crystal & symmetry & theory & cell volume V (Z = 1) [Å³] & volume per atom [Å³] \\
\hline
C10 Cd1 Mn2 O10 & P$\bar{1}$ & vdW-DF-C09 & 317.1 & 13.79 \\